DFT results

## InNbO4 [No. 30], at T = 300 K
r²SCAN results
cubic forces at classical thermal displacements percent of harmonic: 14
four phonon percent of heat carrying phonons scattering: 3
tunnelling percent of conductivity: 4

## CsTmS2 [No. 166], at T = 600 K
r²SCAN+rVV10 results
cubic forces at classical thermal displacements percent of harmonic: 28
four phonon percent of heat carrying phonons scattering: 21
tunnelling percent of conductivity: 5